Simulation summary

r2SCAN+rVV10 gives AgInAl₄Te₈ (C2, no. 5) a shear modulus of 18 GPa and a Young's modulus of 46 GPa.
r2SCAN predicts that TiAl (I41/amd) has a shear modulus of 48.2 GPa, a Young's modulus of 128 GPa, a Poisson ratio of 0.32, a density of 3.83 g/cm³, a hydrostatic bulk modulus of 120 GPa and a universal anisotropy index of 31. Measurements on TiAl (P4/mmm) find a shear modulus of 66 GPa, a Young's modulus of 173 GPa and a density of 3.9 g/cm³. Measurements on TiAl (γ, P4/mmm) find a Poisson's ratio of 0.238 and a bulk modulus of 110 GPa (298 K).